Simulation summary

| crystal | symmetry | functional | remark | net magnetic moment per f.u. [μ_B] |
|---|---|---|---|---|
| n = 2 Ruddlesden–Popper Ti$_2$Sr$_3$O$_7$ | - | r2SCAN+U | - | 0.00 |
| GaNaSi$_2$O$_6$ | C2/c | r2SCAN | - | 0.00 |
| NiCo$_4$Fe$_5$ | P4/m | optPBE-vdW | another spin order may be lower | 20.82 |
| LiCNi3 | Pm-3m | PBEsol | - | 0.61 |
| Cu$_2$La$_2$O$_5$ | P4$_2$/m | r2SCAN+U | - | 0.00 |
| CoIr | R-3m | r2SCAN | - | 0.00 |
| D03 NbTi$_3$ | - | PBEsol | - | 0.00 |
| Th$_2$PtN$_2$ | P$\bar{3}$m1 | r2SCAN+rVV10 | - | 0.00 |
| HgLu$_2$SiO$_6$ | P$\bar{1}$ | r2SCAN+rVV10 | - | 0.00 |
| Eu2PdPtGe6 | Amm2 | optB86b-vdW+U+SOC | another spin order may be lower | 13.89 |
| TiBaCs$_2$S$_4$ | P$\bar{3}$m1 | PBE | another spin order may be lower | 0.66 |
| TiZrEu$_2$O$_6$ | P4/mmm | LAK | another spin order may be lower | 13.95 |
| Nb$_2$Ta$_2$SrO$_6$ | P4/mmm | r2SCAN | - | 0.00 |
| Bi$_4$V$_3$CsSb | P6/mmm | r2SCAN | - | 0.75 |
| MnFe2Pt2Co5 | P4/mmm | PBEsol | another spin order may be lower | 16.29 |
| Cr4B | P4/mcc | r2SCAN | - | 0.00 |
| AuHgNi$_{10}$ | C2/m | PBEsol | another spin order may be lower | 5.02 |
| Na$_7$O$_6$P | Pna2$_1$ | r2SCAN | - | 0.00 |
| NiPtRhFe | Pmmm | r2SCAN | another spin order may be lower | 5.33 |
| TiTaRuCo | P4mm | LDA (VWN) | another spin order may be lower | 0.9 |
| Cs2RbP7 | Cm | r2SCAN+rVV10 | - | 0.00 |
| MnTmGe | Pnma | r2SCAN | 4f moments left out | 0.00 |
| Dy$_4$SiSe$_3$ | I4/mmm | HSE06 | another spin order may be lower | 18.82 |
| Pb$_3$Pd$_6$Na$_5$ | Cm | r2SCAN | - | 0.00 |
| CoFeO$_4$ | P2/m | PBE+D3(BJ) | another spin order may be lower | 3.00 |
| Al$_4$Si$_3$O$_{12}$ | C2/m | HSE06 | - | 0.00 |
| Nb8Mo2Co2Pt3 | Pm | r2SCAN | - | 0.00 |
| RhRuCoTa | Pmmm | r2SCAN | - | 0.00 |
| Li$_5$NBr$_2$ | P4/mmm | r2SCAN+rVV10 | - | 0.00 |
| MoMg$_2$O$_5$ | P$\bar{1}$ | r2SCAN+U | - | 0.00 |
| YTlS$_4$ | I4/mcm | r2SCAN+rVV10 | - | 0.00 |
| WZn$_3$O$_6$ | C2 | r2SCAN | - | 0.00 |